First-principles data

Q: What does DFT (PBEsol) give for rhombohedral GaAl₃CdMgO₈ [R3m]?
A: The cell volume V (hexagonal axes, 42 atoms) is 432.5 Å³ and the volume per atom is 10.30 Å³.

Task: estimate the r²SCAN+rVV10 result for SiTeS4 [P-1].
Answer: cell volume V 325.2 Å³, number of atoms in the cell 12 and volume per atom 27.10 Å³

Q: What does DFT (PBEsol) give for dhcp Al?
A: The cell volume V (4 atoms) is 65.24 Å³ and the volume per atom is 16.31 Å³.

Q: What does DFT (r2SCAN) give for ScIn2O2 [P-3m1]?
A: The cell volume V is 87.00 Å³ and the number of atoms in the cell is 5.